Calculated properties

Task: estimate the MACE-MPA-0+D3(BJ) (machine-learned potential) result for a freestanding sheet of ZrTeS4 (space group P2/m) (1 ML).
Answer: cleavage energy 0.3 J/m²

Task: estimate the rVV10 result for a freestanding sheet of ordered SnSe1.5Te0.5 (space group Pm) (thickness of 2 layers).
Answer: cleavage energy 0.4 J/m²

Q: What does vdW-DF3-opt1 give for a sheet of Hf4TiSSe9 (space group Cm) (1 layer) (remark: doubtful: differences from other cells or methods may come from unequal k-meshes, smearings or other settings)?
A: The cleavage energy is 0.3 J/m².

Task: estimate the LDA result for a freestanding sheet of HfSe2 (space group R-3m) (thickness of 4 layers).
Answer: cleavage energy 0.2 J/m²

Task: estimate the r²SCAN+rVV10 result for a freestanding sheet of PdTeO3 (space group P2_1/m) (thickness of 2 layers).
Answer: cleavage energy 0.8 J/m²

Q: What does r²SCAN+rVV10 give for a freestanding sheet of CuAsSe2 (space group Pnma) (thickness of 2 layers)?
A: The cleavage energy is 0.6 J/m².

Task: estimate the rVV10 result for a freestanding sheet of Sn4GeS4Se6 (space group Cm) (thickness of 2 layers).
Answer: cleavage energy 0.4 J/m²

Task: estimate the r²SCAN+D3(BJ) result for a freestanding sheet of In2Ga2S3Se (space group Cm) (thickness of 2 layers).
Answer: cleavage energy 0.3 J/m²

Task: estimate the rVV10 result for a freestanding sheet of ordered WS1.5Te0.5 (space group C2/m) (thickness of 2 layers).
Answer: cleavage energy 0.5 J/m²

Task: estimate the rVV10 result for a freestanding sheet of CrSCl (space group P3m1) (thickness of 3 layers).
Answer: cleavage energy 0.4 J/m²

Task: estimate the PET-OMat-S+D3(BJ) (machine-learned potential) result for a sheet of RhTeBr (space group P3m1) (2 layers).
Answer: cleavage energy 0.4 J/m²

Task: estimate the r²SCAN+D3(BJ) result for a freestanding sheet of Hf3S2SeTe3 (space group P31m) (thickness of 3 layers).
Answer: cleavage energy 0.3 J/m²

Task: estimate the HSE06+D3 result for a freestanding sheet of As2O3 (space group C2) (thickness of 2 layers).
Answer: cleavage energy 0.2 J/m²

Task: estimate the rVV10 result for a freestanding sheet of NbPo2H (space group R3m) (thickness of 2 layers).
Answer: cleavage energy 0.5 J/m²

Task: estimate the r²SCAN+D3(BJ) result for a freestanding sheet of ordered PtS1.5Se0.5 (space group P2/m) (thickness of 2 layers).
Answer: cleavage energy 0.4 J/m²

Task: estimate the r²SCAN+D3(BJ)-ATM result for a freestanding sheet of TiMoSe4 (space group Cm) (thickness of 4 layers).
Answer: cleavage energy 0.4 J/m²

Q: What does PET-OMat-S+D3(BJ) (machine-learned potential) give for a freestanding sheet of Hf2Pt3S7Se3 (space group Cm) (1 ML)?
A: The cleavage energy is 0.4 J/m².